DFT results

r2SCAN gives Ca2TaIr3 (space group No. 194) a shear modulus μ of 61.2 GPa, a modulus of elasticity in tension of 163 GPa, a Poisson's ratio (μ) of 0.33, a mass density of 12.5 g/cm^3, a bulk modulus (K) of 161 GPa and an AU of 0.60.
r2SCAN gives Bi2CuSbS5 (space group No. 36) a shear modulus μ of 17.4 GPa, a modulus of elasticity in tension of 44.5 GPa, a Poisson's ratio (μ) of 0.28, a mass density of 5.98 g/cm^3, a bulk modulus (K) of 29.9 GPa and an AU of 1.2.
r2SCAN gives TiRhIrZn (space group No. 216) a shear modulus μ of 107 GPa, a modulus of elasticity in tension of 278 GPa, a Poisson's ratio (μ) of 0.30, a mass density of 12.2 g/cm^3, a bulk modulus (K) of 231 GPa and an AU of 0.21.
r2SCAN predicts that Ca5Au4In (space group No. 123) has a shear modulus μ of 23.1 GPa, a modulus of elasticity in tension of 60.2 GPa, a Poisson's ratio (μ) of 0.30, a mass density of 7.50 g/cm^3, a bulk modulus (K) of 51.3 GPa and an AU of 0.27.
r2SCAN gives YSc2ZrAs4 (space group P2/m) a shear modulus μ of 65.2 GPa, a modulus of elasticity in tension of 160 GPa, a Poisson's ratio (μ) of 0.23, a mass density of 5.54 g/cm^3, a bulk modulus (K) of 96.9 GPa and an AU of 0.49.
r2SCAN predicts that Ca2MgPd3Si4 (space group No. 115) has a shear modulus μ of 34.1 GPa, a modulus of elasticity in tension of 91.8 GPa, a Poisson's ratio (μ) of 0.34, a mass density of 4.92 g/cm^3, a bulk modulus (K) of 97.9 GPa and an AU of 0.13.
r2SCAN gives Bi4Ti3O12 (space group No. 9) a shear modulus μ of 48.6 GPa, a modulus of elasticity in tension of 122 GPa, a Poisson's ratio (μ) of 0.25, a mass density of 7.96 g/cm^3, a bulk modulus (K) of 81.4 GPa and an AU of 0.76. Measurements on Bi4Ti3O12 (orthorhombic, Aea2) find a density of 7.85 g/cm³.
r2SCAN predicts that Y4RuCu2Zn (space group No. 166) has a shear modulus μ of 35.4 GPa, a modulus of elasticity in tension of 92.7 GPa, a Poisson's ratio (μ) of 0.31, a mass density of 6.44 g/cm^3, a bulk modulus (K) of 80.9 GPa and an AU of 0.05.